DFT results

hexagonal Mg3CdO4 (P-6m2) was studied in revPBE0, where its volume of the unit cell (8 atoms) equals 100.9 Å³. tetragonal GaBAs2 (P-4m2) was studied in PBEsol+D3(BJ), where its volume of the unit cell equals 70.12 Å³ and its number of formula units Z equals 1. Within DFT-r2SCAN, ZnSeO3 (Pbca) is found to have a volume of the unit cell of 540.4 Å³, a number of formula units Z of 8 and a volume per atom of 13.51 Å³. rhombohedral InGa4AlSb6 (R3) was studied in r²SCAN+D4, where its volume of the unit cell (hexagonal axes, Z = 3) equals 1064 Å³ and its volume per atom equals 29.55 Å³. tetragonal VZnGa2 (I-4m2) was studied in PET-OMat-S (machine-learned potential), where its volume of the unit cell equals 118.0 Å³ and its number of atoms in the cell equals 8. Within DFT-r2SCAN, orthorhombic LaRu2Si (Cmcm) is found to have a volume of the unit cell (Z = 4) of 304.5 Å³. B2 PdIn was studied in DFT-PBE, where its volume of the unit cell (2 atoms) equals 36.07 Å³. Within DFT-r2SCAN, Sc3TiPt2 (P4/mmm) is found to have a volume of the unit cell (6 atoms) of 111.9 Å³. Within optB88-vdW, cubic Y4PTe3 (Pm-3m) is found to have a volume of the unit cell (Z = 1) of 222.1 Å³. Within rev-vdW-DF2, scheelite-type NaTcO4 (I41/a) is found to have a volume of the unit cell of 333.1 Å³ and a number of formula units Z of 4. Within r²SCAN+rVV10, orthorhombic Li2SiAs2 (P2_12_12_1) is found to have a volume of the unit cell (20 atoms) of 379.6 Å³. Within DFT-r2SCAN, BaCa5Sr2Ta4O18 (P-6) is found to have a volume of the unit cell (30 atoms) of 450.8 Å³.